the lanthanum titanium scandium oxide La₂TiScO₆ [R-3] was studied in SevenNet-0 (machine-learned potential), where its cell volume (hexagonal axes) equals 388.5 Å³ and its number of formula units Z equals 3.
the potassium gadolinium iodide K₃GdI₆ [C2] was studied in r2SCAN+rVV10, where its cell volume V equals 931.4 Å³ and its number of formula units Z equals 2.
Within GGA-PBEsol, Ti₂PBi [P6₃/mmc] is found to have a unit cell volume of 146.1 Å³ and a number of formula units Z of 2.
Within r2SCAN meta-GGA, HfTaZnGa [I-4m2] is found to have a conventional cell volume of 134.5 Å³ and a number of formula units Z of 2.